DFT results

With r²SCAN+rVV10, we obtain for LiPo₃Sr (C222₁) a unit cell volume of 658.4 Å³, a number of atoms in the cell of 20 and a volume per atom of 32.92 Å³. Calculations on F₄Mn₂Mo₃O₉ (P1) with r²SCAN+U yield a unit cell volume of 247.0 Å³, a number of formula units Z of 1 and a volume per atom of 13.72 Å³. Calculations on RbPbCl3 (I4/mcm) with PBEsol yield a cell volume V of 663.6 Å³, a number of formula units Z of 4 and a volume per atom of 33.18 Å³. Calculations on the rubidium sodium calcium hydride Rb₃Na₈Ca₂H₇ (I4/mmm) with r2SCAN yield a cell volume (Z = 2) of 1107 Å³ and a volume per atom of 27.67 Å³. With r2SCAN, we obtain for Pt₂Ga₂Pb intermetallic (P6₃/mmc) a cell volume V (10 atoms) of 194.1 Å³ and a volume per atom of 19.41 Å³. Calculations on CaRh₃Sn₂ intermetallic (P6/mmm) with r2SCAN yield a cell volume V of 118.3 Å³ and a number of atoms in the cell of 6. With vdW-DF-cx, we obtain for the calcium magnesium oxide CaMg₃O₄ (Cmmm) a unit cell volume of 171.7 Å³ and a number of atoms in the cell of 16. Calculations on wurtzite SZn with WC yield a volume of the conventional unit cell of 76.87 Å³ and a number of formula units Z of 2. With HSE06, we obtain for Ba3Ti3O8 (C2/m) a volume of the unit cell (Z = 2) of 392.6 Å³. With LDA, we obtain for Cu₃Bi intermetallic (I4/mmm) a unit cell volume (Z = 2) of 118.6 Å³. Calculations on Al2PSb (Pmn21) with PET-OMAD-S (machine-learned potential) yield a unit-cell volume (8 atoms) of 194.5 Å³ and a volume per atom of 24.31 Å³. Calculations on BBaCaO₆Ru (F-43m) with r2SCAN (remark: not the ground state) yield a unit cell volume of 424.5 Å³ and a number of atoms in the cell of 40. Calculations on the tin lead oxide SnPb₃O₄ (I4mm) with r²SCAN+rVV10 yield a volume of the conventional unit cell (16 atoms) of 306.8 Å³. Calculations on TaMo₅ intermetallic (P-3m1) with PBEsol yield a unit cell volume (Z = 1) of 94.00 Å³. With SCAN, we obtain for hcp Zr a conventional cell volume of 46.60 Å³ and a number of atoms in the cell of 2. Calculations on Fe₂CoNi₃Pt₃ intermetallic (C2) with r2SCAN yield a volume of the unit cell (Z = 2) of 228.2 Å³. Calculations on the magnesium arsenide MgAs₂ (P2₁/m) with PBEsol yield a cell volume of 116.7 Å³, a number of formula units Z of 2 and a volume per atom of 19.45 Å³. With r2SCAN, we obtain for Hg₂MgSeTe₃Zn (Aem2) a cell volume of 1003 Å³, a number of formula units Z of 4 and a volume per atom of 31.35 Å³. Calculations on Pt2ZrTiS4Se4 (C2/m) with optB88-vdW yield a unit cell volume of 521.3 Å³ and a number of formula units Z of 2. Calculations on TaN (P63/mmc) with PBEsol yield a volume of the conventional unit cell (Z = 2) of 42.47 Å³ and a volume per atom of 10.62 Å³. With PBE+U, we obtain for the zinc cobalt oxide ZnCo₄O₇ (C2/c) a unit-cell volume (Z = 4) of 601.0 Å³. With r2SCAN, we obtain for the lead germanide Pb₃Ge₄ (R-3m) a unit cell volume (hexagonal axes) of 1287 Å³ and a number of formula units Z of 6. Calculations on AlHO₅Se (C2/c) with MACE-MPA-0 (machine-learned potential) yield a unit cell volume (32 atoms) of 360.6 Å³ and a volume per atom of 11.27 Å³. Calculations on CoAuIn intermetallic (Imma) with PBEsol yield a unit cell volume of 215.5 Å³, a number of formula units Z of 4 and a volume per atom of 17.96 Å³.